Calculated properties

- NdEr3S6 (P21/m, No. 11), for T = 600 K: r²SCAN κL along a in a single 100 nm grain 1.1 W m⁻¹ K⁻¹, b-axis lattice thermal conductivity of a single 100 nm grain 1.9 W m⁻¹ K⁻¹, c-axis κph within one 100 nm crystallite 1.4 W m⁻¹ K⁻¹
- CsDyS2 (P63/mmc, No. 194), for T = 300 K: r2SCAN+rVV10 κL along a in a single 100 nm grain 3.4 W m⁻¹ K⁻¹, b-axis lattice thermal conductivity of a single 100 nm grain 3.4 W m⁻¹ K⁻¹, c-axis κph within one 100 nm crystallite 1.6 W m⁻¹ K⁻¹
- IrP2 (P21/c), at 600 K: r²SCAN κL along a in a single 100 nm grain 9.8 W m⁻¹ K⁻¹, b-axis lattice thermal conductivity of a single 100 nm grain 12 W m⁻¹ K⁻¹, c-axis κph within one 100 nm crystallite 11 W m⁻¹ K⁻¹
- Mg2Rh3O8 (C2/m, No. 12), for T = 300 K: r²SCAN κL along a in a single 100 nm grain 3.6 W m⁻¹ K⁻¹, b-axis lattice thermal conductivity of a single 100 nm grain 8.5 W m⁻¹ K⁻¹, c-axis κph within one 100 nm crystallite 9.1 W m⁻¹ K⁻¹
- Ba3Sb2 (P-3m1), at 300 K: r2SCAN+rVV10 κL along a in a single 100 nm grain 0.91 W m⁻¹ K⁻¹, b-axis lattice thermal conductivity of a single 100 nm grain 0.91 W m⁻¹ K⁻¹, c-axis κph within one 100 nm crystallite 0.79 W m⁻¹ K⁻¹
- LaBiO3 (Pnma, No. 62), for T = 600 K: r²SCAN κL along a in a single 100 nm grain 1.6 W m⁻¹ K⁻¹, b-axis lattice thermal conductivity of a single 100 nm grain 1.8 W m⁻¹ K⁻¹, c-axis κph within one 100 nm crystallite 1.7 W m⁻¹ K⁻¹
- BiInS (C2/m), at 600 K: r2SCAN+rVV10 κL along a in a single 100 nm grain 0.44 W m⁻¹ K⁻¹, b-axis lattice thermal conductivity of a single 100 nm grain 2.2 W m⁻¹ K⁻¹, c-axis κph within one 100 nm crystallite 0.68 W m⁻¹ K⁻¹
- KBPO4F (Cc, No. 9), for T = 600 K: r²SCAN κL along a in a single 100 nm grain 2.4 W m⁻¹ K⁻¹, b-axis lattice thermal conductivity of a single 100 nm grain 2.3 W m⁻¹ K⁻¹, c-axis κph within one 100 nm crystallite 0.62 W m⁻¹ K⁻¹
- NiGeTeO6 (P-31c, No. 163), for T = 600 K: r2SCAN+U κL along a in a single 100 nm grain 5.4 W m⁻¹ K⁻¹, b-axis lattice thermal conductivity of a single 100 nm grain 5.4 W m⁻¹ K⁻¹, c-axis κph within one 100 nm crystallite 3.7 W m⁻¹ K⁻¹
- Ba2MgC6O6N6 (R-3, No. 148), for T = 600 K: r²SCAN κL along a in a single 100 nm grain 2.0 W m⁻¹ K⁻¹, b-axis lattice thermal conductivity of a single 100 nm grain 2.0 W m⁻¹ K⁻¹, c-axis κph within one 100 nm crystallite 1.2 W m⁻¹ K⁻¹
- CaAl2SiO6 (Cc, No. 9), for T = 300 K: r²SCAN κL along a in a single 100 nm grain 4.9 W m⁻¹ K⁻¹, b-axis lattice thermal conductivity of a single 100 nm grain 5.2 W m⁻¹ K⁻¹, c-axis κph within one 100 nm crystallite 6.6 W m⁻¹ K⁻¹
- Ba2(BO3)Br (P-3m1, No. 164), for T = 600 K: r²SCAN κL along a in a single 100 nm grain 1.0 W m⁻¹ K⁻¹, b-axis lattice thermal conductivity of a single 100 nm grain 1.0 W m⁻¹ K⁻¹, c-axis κph within one 100 nm crystallite 0.49 W m⁻¹ K⁻¹
- Sc6MoO12 (R-3, No. 148), for T = 600 K: r²SCAN κL along a in a single 100 nm grain 2.5 W m⁻¹ K⁻¹, b-axis lattice thermal conductivity of a single 100 nm grain 2.5 W m⁻¹ K⁻¹, c-axis κph within one 100 nm crystallite 3.1 W m⁻¹ K⁻¹
- Se2S (C2, No. 5), for T = 600 K: r2SCAN+rVV10 κL along a in a single 100 nm grain 0.42 W m⁻¹ K⁻¹, b-axis lattice thermal conductivity of a single 100 nm grain 0.33 W m⁻¹ K⁻¹, c-axis κph within one 100 nm crystallite 1.6 W m⁻¹ K⁻¹
- colquiriite-type LiCaCrF6, for T = 300 K: r2SCAN+U κL along a in a single 100 nm grain 3.2 W m⁻¹ K⁻¹, b-axis lattice thermal conductivity of a single 100 nm grain 3.2 W m⁻¹ K⁻¹, c-axis κph within one 100 nm crystallite 3.4 W m⁻¹ K⁻¹
- Gd3InO6 (R-3), at 300 K: r²SCAN κL along a in a single 100 nm grain 5.5 W m⁻¹ K⁻¹, b-axis lattice thermal conductivity of a single 100 nm grain 5.5 W m⁻¹ K⁻¹, c-axis κph within one 100 nm crystallite 4.7 W m⁻¹ K⁻¹
- YCuO3 (Pnma), at 300 K: r²SCAN κL along a in a single 100 nm grain 3.9 W m⁻¹ K⁻¹, b-axis lattice thermal conductivity of a single 100 nm grain 9.6 W m⁻¹ K⁻¹, c-axis κph within one 100 nm crystallite 5.8 W m⁻¹ K⁻¹
- alpha-iodic acid, for T = 300 K: r2SCAN+rVV10 κL along a in a single 100 nm grain 1.4 W m⁻¹ K⁻¹, b-axis lattice thermal conductivity of a single 100 nm grain 2.4 W m⁻¹ K⁻¹, c-axis κph within one 100 nm crystallite 1.9 W m⁻¹ K⁻¹
- ZnBe3O4 (I-42m, No. 121), for T = 300 K: r²SCAN κL along a in a single 100 nm grain 19 W m⁻¹ K⁻¹, b-axis lattice thermal conductivity of a single 100 nm grain 19 W m⁻¹ K⁻¹, c-axis κph within one 100 nm crystallite 18 W m⁻¹ K⁻¹
- SrCaTe2 (P4/mmm), at 600 K: r2SCAN+rVV10 κL along a in a single 100 nm grain 2.6 W m⁻¹ K⁻¹, b-axis lattice thermal conductivity of a single 100 nm grain 2.6 W m⁻¹ K⁻¹, c-axis κph within one 100 nm crystallite 2.4 W m⁻¹ K⁻¹
- Rb2CuVS4 (Fddd, No. 70), for T = 300 K: r2SCAN+rVV10 κL along a in a single 100 nm grain 2.1 W m⁻¹ K⁻¹, b-axis lattice thermal conductivity of a single 100 nm grain 0.67 W m⁻¹ K⁻¹, c-axis κph within one 100 nm crystallite 0.41 W m⁻¹ K⁻¹
- LiNdTi2O6 (Pmc21, No. 26), for T = 300 K: r²SCAN κL along a in a single 100 nm grain 3.1 W m⁻¹ K⁻¹, b-axis lattice thermal conductivity of a single 100 nm grain 3.0 W m⁻¹ K⁻¹, c-axis κph within one 100 nm crystallite 3.0 W m⁻¹ K⁻¹